DFT results

NiZn₁₅ in P-6m2, no. 187 | DFT (r2SCAN) | plasma energy ħω_p 6.72 eV | r.m.s. Fermi speed 11.6 ×10⁵ m/s | figure of merit ρ0λ 13.4 ×10⁻¹⁶ Ω m² | ħω_p,min 6.71 eV | largest principal value of ωp 6.72 eV | product of bulk resistivity and mean free path (ρ0λ) along the optimal axis 13.3 ×10⁻¹⁶ Ω m²
FrIrCl₆ in R-3m, no. 166 | r2SCAN+rVV10 | plasma energy ħω_p 1.15 eV | r.m.s. Fermi speed 1.68 ×10⁵ m/s | figure of merit ρ0λ 66.3 ×10⁻¹⁶ Ω m² | ħω_p,min 0.67 eV | largest principal value of ωp 1.33 eV | product of bulk resistivity and mean free path (ρ0λ) along the optimal axis 50.2 ×10⁻¹⁶ Ω m²
MgAu₆Zn₈ in R-3, no. 148 | DFT (r2SCAN) | plasma energy ħω_p 6.45 eV | r.m.s. Fermi speed 9.48 ×10⁵ m/s | figure of merit ρ0λ 11.9 ×10⁻¹⁶ Ω m² | ħω_p,min 6.37 eV | largest principal value of ωp 6.63 eV | product of bulk resistivity and mean free path (ρ0λ) along the optimal axis 10.9 ×10⁻¹⁶ Ω m²
FePd₃ in P6₃/mmc, no. 194 | DFT (r2SCAN) | plasma energy ħω_p 4.78 eV | r.m.s. Fermi speed 5.05 ×10⁵ m/s | figure of merit ρ0λ 14.8 ×10⁻¹⁶ Ω m² | ħω_p,min 4.27 eV | largest principal value of ωp 5.01 eV | product of bulk resistivity and mean free path (ρ0λ) along the optimal axis 13.8 ×10⁻¹⁶ Ω m²